Formula; Space group; Case; Theory; Result
ordered Hf0.5Zr0.5NbGe; #107; -; DFT (r2SCAN); min. optical phonon freq. at Γ (imag. as negative) 102.6 1/cm
AlSrF6; #225; -; DFT (r2SCAN); min. optical phonon freq. at Γ (imag. as negative) 24.39 1/cm
Sn5S2Se2Te; R3m; -; PET-MAD-S 1.6 (machine-learned potential); min. optical phonon freq. at Γ (imag. as negative) 28.31 1/cm
BaS2; #140; -; DFT-PBEsol; min. optical phonon freq. at Γ (imag. as negative) -41.89 1/cm
SnGe6C; #156; -; DFT-PBEsol; min. optical phonon freq. at Γ (imag. as negative) 39.89 1/cm
ordered Nb0.5Ta0.5Mo2; #35; -; DFT (r2SCAN); min. optical phonon freq. at Γ (imag. as negative) 65.08 1/cm
Mg2Cu2Al; Immm; -; EAM (force field); min. optical phonon freq. at Γ (imag. as negative) -58.79 1/cm
Si3NbHf2N6; #156; -; MACE-MPA-0 (machine-learned potential); min. optical phonon freq. at Γ (imag. as negative) -198.6 1/cm
Y2Sc2BiS3; Cmmm; -; DFT-PBEsol; min. optical phonon freq. at Γ (imag. as negative) 75.74 1/cm
CdLi2SiSe4; #82; -; hybrid DFT (HSE06); min. optical phonon freq. at Γ (imag. as negative) 60.82 1/cm
PtRhFeV; #47; -; PET-OMat-S (machine-learned potential); min. optical phonon freq. at Γ (imag. as negative) 96.94 1/cm
InAl3N3Sb; Pm; -; PET-OMAD-S (machine-learned potential); min. optical phonon freq. at Γ (imag. as negative) 97.18 1/cm
In2GaP2As; I-4m2; -; DFT-PBEsol; "min. optical phonon freq. at Γ (imag. as negative) 53.57 1/cm; directionally averaged lattice thermal conductivity κL at 300 K 18.79 W m-1 K-1; lattice contribution to the thermal conductivity normal to the c axis at 300 K 21.25 W m-1 K-1; direction-averaged lattice contribution to the thermal conductivity at 300 K with every element isotopically pure 18.96 W m-1 K-1"
In2CuSbSe2; #119; -; DFT-PBEsol; min. optical phonon freq. at Γ (imag. as negative) 32.69 1/cm
ordered TiPtS1.5Se2.5; #6; +2.25% axial strain along [001] at fixed cross-section; r2SCAN+D3(BJ); min. optical phonon freq. at Γ (imag. as negative) -66.39 1/cm
ordered Sn0.5Ge0.5; #44; [010]–[100] shear strain: +1.12%; GFN1-xTB (tight binding); min. optical phonon freq. at Γ (imag. as negative) 25.58 1/cm
ordered Sn0.25Si0.75; #59; -; DFT-PBEsol; min. optical phonon freq. at Γ (imag. as negative) 67.76 1/cm
Mo4Cu3Pt; Cmm2; -; PET-OMat-S (machine-learned potential); min. optical phonon freq. at Γ (imag. as negative) -33.91 1/cm
CaMg6In2; P4/mmm; -; DFT (r2SCAN); min. optical phonon freq. at Γ (imag. as negative) 59.65 1/cm
Ta2AlLuO8; #44; -; DFT (r2SCAN); "min. optical phonon freq. at Γ (imag. as negative) 56.03 1/cm; directionally averaged lattice thermal conductivity κL at 300 K 4.531 W m-1 K-1; direction-averaged lattice contribution to the thermal conductivity at 300 K with every element isotopically pure 4.532 W m-1 K-1"
ordered BeZnTe0.5Se1.5; #6; -1% (100) biaxial strain; DFT-PBEsol; "min. optical phonon freq. at Γ (imag. as negative) 50.81 1/cm; average high-frequency dielectric constant 7.178; static refractive index n(0) averaged over directions 2.679"
ScAu2Sn; P4/mmm; -; DFT-PBEsol; "min. optical phonon freq. at Γ (imag. as negative) 39.83 1/cm; basal-plane resistivity due to electron-phonon scattering at 300 K 25.76 μΩ cm; c-axis ρe-ph at 300 K 11.04 μΩ cm; total EPC strength λ 0.553; conduction-electron mean free path at 300 K 5.474 nm"
ordered Ga0.5Al0.5P0.75As0.25; #156; -; GFN1-xTB (tight binding); min. optical phonon freq. at Γ (imag. as negative) 49.54 1/cm
Sr3InO; Pm-3m; -2% biaxial strain in the (001) plane; DFT-PBEsol; min. optical phonon freq. at Γ (imag. as negative) 81.88 1/cm
ZnCoMn2; #99; -; PET-OMat-S (machine-learned potential); min. optical phonon freq. at Γ (imag. as negative) 175.4 1/cm
CoV3Hf2; #166; uniaxially strained by -1% along [11-20]; DFT-PBEsol; min. optical phonon freq. at Γ (imag. as negative) 111.2 1/cm
WC-type NbN; #187; [11-20]–[0001] shear strain: +1.2%; MACE-MPA-0 (machine-learned potential); min. optical phonon freq. at Γ (imag. as negative) 521.6 1/cm
Sn2Pb3Se2Te3; #44; -; DFT-PBEsol; min. optical phonon freq. at Γ (imag. as negative) -60.41 1/cm
ZrLa2CaO6; #146; -; DFT (r2SCAN); "min. optical phonon freq. at Γ (imag. as negative) 113.3 1/cm; average high-frequency dielectric constant 4.197; static refractive index n(0) averaged over directions 2.049; optical birefringence (extraordinary minus ordinary) -0.063"
V3Ta2TiC6; P4mm; -; DFT-PBEsol; min. optical phonon freq. at Γ (imag. as negative) 87.45 1/cm
CoMnZrGe; #216; -1.5% (001) biaxial strain; hybrid DFT (HSE06); min. optical phonon freq. at Γ (imag. as negative) 199.1 1/cm
ordered In0.8Ga0.2P0.4As0.6; #8; -; PET-OMAD-S (machine-learned potential); min. optical phonon freq. at Γ (imag. as negative) 44.36 1/cm